Computed values

Q: What does PBEsol give for PbZnSSe in P3m1?
A: The unit cell volume is 337.7 Å³, the number of formula units Z is 3 and the volume per atom is 28.14 Å³.

Task: estimate the Stillinger-Weber (force field) result for Cd$_2$HgTe$_4$Zn in Pm, No. 6.
Answer: cell volume V 259.4 Å³, number of formula units Z 1 and volume per atom 32.42 Å³

Task: estimate the PBEsol result for Al$_2$AuNi in P3m1, No. 156.
Answer: unit cell volume (4 atoms) 58.62 Å³

Task: estimate the r²SCAN result for B$_3$H$_{12}$RbSr in Pna2$_1$, No. 33.
Answer: unit-cell volume 763.6 Å³ and number of atoms in the cell 68

Q: What does r²SCAN give for AgCl$_6$Na$_2$Pd in P1, No. 1?
A: The unit cell volume is 232.5 Å³ and the number of formula units Z is 1.

Task: estimate the HSE06 result for Ba$_4$CaGe$_4$Mg$_3$ in Pm, No. 6.
Answer: unit-cell volume 357.2 Å³ and number of formula units Z 1

Q: What does PBE give for CoFeNi$_2$ in C2/m, No. 12?
A: The conventional cell volume is 88.98 Å³ and the number of atoms in the cell is 8.

Task: estimate the r2SCAN+D3(BJ)-ATM result for Ca$_5$Pd$_2$ in C2/c, No. 15.
Answer: unit-cell volume 824.7 Å³ and number of atoms in the cell 28

Task: estimate the PBEsol result for Hf$_4$Ni$_3$Zn in P4/mmm, No. 123.
Answer: conventional cell volume 127.5 Å³, number of atoms in the cell 8 and volume per atom 15.94 Å³

Task: estimate the LDA result for GeHf$_2$ in I4/mcm, No. 140.
Answer: cell volume 219.6 Å³, number of formula units Z 4 and volume per atom 18.30 Å³

Task: estimate the PET-OMat-S (machine-learned potential) result for CaF2-type chromium(IV) oxide.
Answer: cell volume (12 atoms) 109.0 Å³

Q: What does HISS give for GeSi$_4$Sn$_3$ in Pmm2, No. 25?
A: The unit cell volume is 200.2 Å³ and the number of formula units Z is 1.